WC predicts that CuAu-type NbIr has an electronic DOS in a window of about ±0.2 eV centered on the Fermi energy of 0.805 states/eV per atom and an average Fermi velocity of 6.239 10⁵ m/s.
r2SCAN gives orthorhombic ZrCoSi2 (Immm, #71) a volume-normalised absorption cross-section of a small spherical particle in water over 400–700 nm of 9.5 μm²/μm³ and a volume-normalised absorption cross-section of a small spherical particle in water over 700–1350 nm of 5.5 μm²/μm³.
r2SCAN predicts that tetragonal MgRuSn (P4/nmm, #129) has a mean Bader charge on magnesium atoms of 1.57 e, a mean Bader charge on ruthenium atoms of -1.14 e and a mean Bader charge on tin atoms of -0.43 e.
HSE06 predicts that tetragonal CaMg6NiO8 (P4/mmm, #123) has a largest magnitude of the magnetisation integrated over one Ni-centred atomic sphere of 1.69 Bohr magnetons.
HSE06 with spin–orbit coupling predicts that n-type conduction in monoclinic ordered AgGaTe0.5S1.5 (C2, #5) has a peak τ-scaled power factor σS²/τ at 300 K of 1.6 ×10¹⁰ W/(m K² s), a peak τ-scaled power factor σS²/τ at 600 K of 4.5 ×10¹⁰ W/(m K² s) and a peak τ-scaled power factor σS²/τ at 900 K of 7.9 ×10¹⁰ W/(m K² s).
r2SCAN+U predicts that Mn3O4 (I41/amd) has a saturation magnetisation μ_0M_s of 0.00 T and an energetic preference for ferromagnetism over the lowest-lying alternative ordering of -44 meV per magnetic atom. Measurements on it find a saturation magnetisation of 0.274 T (body-centred tetragonal, 0 K).
HSE06 predicts that Mg3CdTe4 (P-4m2) (remark: without LO-TO splitting) has an ω_max(Γ) of 282 cm⁻¹.
r2SCAN gives Pb6Se5 (C2/m) a calculated band gap E_g of 0.00 eV.
HSEsol gives Cu2AlInW4O16 (C2) a calculated band gap E_g of 2.17 eV.
a fit to the RPA's screening (on r2SCAN's bands) predicts that rhombohedral ordered Ge0.5Si0.5As (R3m, #160) has a range-separation parameter of the model dielectric function of 1.20 Å⁻¹.
HSE06 with spin–orbit coupling predicts that n-type conduction in tetragonal ZnSnAs2 (P-4m2, #115) has a Seebeck coefficient α for a doping density of 1e+18/cm³ at 600 K of -328 uV/K, a Seebeck coefficient α for a doping density of 1e+19/cm³ at 600 K of -188 uV/K and a Seebeck coefficient α for a doping density of 1e+20/cm³ at 600 K of -80 uV/K.
r2SCAN gives monoclinic LaV3O9 (P2_1/m, #11) an rms vibrational amplitude of lanthanum along a single axis at T = 0 K of 0.037 Å, an rms vibrational amplitude of vanadium along a single axis at T = 0 K of 0.040 Å and an rms vibrational amplitude of oxygen along a single axis at T = 0 K of 0.063 Å.